First-principles data

compound	space group	functional	result
TmSeO₃Cl	Pnma	r2SCAN	high-frequency edge of the phonon DOS 913 cm⁻¹; highest Γ-point LO phonon wavenumber 913 cm⁻¹; phonon band center 309 cm⁻¹; Debye temperature from the mean phonon frequency 594 K; widest phononic band gap 94 cm⁻¹; ZPVE 57.5 meV/atom
Rh₂Ni₅Cr₂	P1̄	r2SCAN	volume magnetization μ_0M 0.33 T; spin polarization ratio at the Fermi level -16 %
GaTeS₃	P2₁/c	r2SCAN+rVV10	elastic modulus c44 15.8 GPa; elastic modulus c55 15.5 GPa; elastic modulus c66 10.9 GPa; elastic modulus c15 -2.0 GPa; elastic modulus c25 8.1 GPa; elastic modulus c35 -7.3 GPa
PaNaAs₂	R3̄m	r2SCAN+rVV10	energy spacing of the two uppermost valence bands 0.28 eV
InPrO₃ perovskite	-	r2SCAN	K/G 2.51; v_l 5.85 km s⁻¹; transverse wave speed c_T 2.98 km s⁻¹; mean sound velocity v_m 3.34 km s⁻¹; Θ_D 414 K; minimum lattice contribution to the thermal conductivity 1.1 W/mK
τ-Co₂₁V₂B₆	-	r2SCAN	V_zz(V) 0.00 ×10²¹ V/m²; V_zz(B) 0.38 ×10²¹ V/m²; asymmetry parameter of the electric field gradient at B 0.00; B quadrupolar coupling constant C_Q (absolute value) 0.369 MHz; frequency of the uppermost B NQR line 0.184 MHz
Pt₃Pd	I4/mmm	r2SCAN	incompressibility 241 GPa
Y₃LaO₆	C2	r2SCAN	band-gap shift per unit pressure 15.2 meV/GPa; theoretical volume deformation potential of the band gap a_V -2.10 eV; theoretical direct band gap deformation potential ∂E_g,dir/∂ln V -3.00 eV; bulk modulus 139 GPa
Nb₂GaAlO₈	Cm	HSE06	theoretical direct band gap 5.369 eV
Sn₂Ge₄Si₃C₃	Cm	PBEsol	cell volume per atom 17.8 Å³/atom
Cs2RuF8	C2/m	r2SCAN shifted to the HSE06 gap	long-wavelength refractive index 1.55; electronic dielectric constant 2.40; RI at 589 nm 1.58; zero-frequency electronic birefringence Δn(0) 0.120; Δn(589 nm) 0.144; Abbe no. 23
ZnAg₂SiO₄	Pc	r2SCAN shifted to the HSE06 gap	theoretical absorption onset relative to the band gap 0.37 eV; direct absorption edge (α = 10 μm⁻¹) 4.78 eV; coefficient of direct absorption for 589 nm light 0.00 per μm; ideal solar cell efficiency for a 0.5 μm thick absorber with direct absorption only 10.2 %